Simulation summary

Calculations on C14H9BrO3S in P21 with r²SCAN+rVV10 yield a cell volume V (56 atoms) of 599.8 Å³ and a volume per atom of 10.71 Å³. Calculations on SnGeSc4Te8 in C222 with DFT-PBE yield a cell volume V of 847.0 Å³ and a number of atoms in the cell of 28. With PBEsol+U, we obtain for HfZn2SiO6 in R3 a cell volume V (hexagonal axes, 30 atoms) of 288.5 Å³. With r²SCAN+rVV10, we obtain for InSnSb2 in R-3m a cell volume V (hexagonal axes) of 337.1 Å³ and a number of formula units Z of 3. With DFT-r2SCAN, we obtain for MoTa12Bi3O36 in P1 a cell volume V (Z = 1) of 668.7 Å³. With HSE06+D3, we obtain for rock-salt SnSe in Fm-3m a cell volume V (8 atoms) of 205.8 Å³ and a volume per atom of 25.72 Å³. With r²SCAN+rVV10, we obtain for CuCl in Cmme a cell volume V (8 atoms) of 168.1 Å³ and a volume per atom of 21.01 Å³. Calculations on rock-salt InN in Fm-3m with SCAN yield a cell volume V (8 atoms) of 100.1 Å³. With DFT-PBE, we obtain for InYBa2Te5 in Cmc21 a cell volume V of 1344 Å³, a number of formula units Z of 4 and a volume per atom of 37.33 Å³. With DFT-r2SCAN, we obtain for ZrAu4O4 in I-4m2 a cell volume V of 277.2 Å³ and a number of formula units Z of 2. With DFT-PBEsol, we obtain for CuTi2Te4 in C2/m a cell volume V of 318.5 Å³ and a number of atoms in the cell of 14. With HSEsol, we obtain for Al4N3As in Pmm2 a cell volume V of 99.31 Å³ and a number of atoms in the cell of 8.